Simulation summary

1. orthorhombic K2S3 (space group Cmc2_1): PET-OMat-S (machine-learned potential) cell volume (20 atoms) 568.8 Å³
2. monoclinic PdSnTe4 (space group C2/m): LDA cell volume 324.2 Å³, number of atoms in the cell 12
3. LiAlC (space group F-43m): PBE0 cell volume 116.0 Å³, number of atoms in the cell 12, volume per atom 9.670 Å³
4. rhombohedral NaMoO2 (space group R-3m): PET-OMAD-S (machine-learned potential) cell volume (hexagonal axes, Z = 3) 122.6 Å³
5. orthorhombic Pt5Cu (space group Cmmm): MEAM (force field) cell volume 175.3 Å³, number of formula units Z 2, volume per atom 14.61 Å³
6. BiRuO3 (space group Pm-3m): MACE-MPA-0 (machine-learned potential) cell volume (Z = 1) 63.65 Å³
7. triclinic Rb5K3Th2Se8 (space group P1): GGA-PBEsol cell volume 687.6 Å³, number of formula units Z 1
8. tetragonal ordered AlAs0.5P0.5 (space group P-4m2): GGA-PBEsol cell volume 86.60 Å³, number of atoms in the cell 4, volume per atom 21.65 Å³
9. hexagonal PtTi3N2 (space group P6_3/mmc): r²SCAN cell volume (Z = 2) 139.7 Å³
10. rhombohedral Th3N4 (space group R-3m): revTPSS cell volume (hexagonal axes) 353.2 Å³, number of atoms in the cell 21
11. AlB3C3 (space group C2/m): r²SCAN cell volume (28 atoms) 248.4 Å³
12. PbMg5Se6 (space group C2/m): r²SCAN cell volume (24 atoms) 531.1 Å³, volume per atom 22.13 Å³